Simulation summary

At the r2SCAN, from the Fermi surface level, B1 S4 Th5 (I4/m, No. 87) shows a directionally averaged Drude plasma energy of 4.14 eV.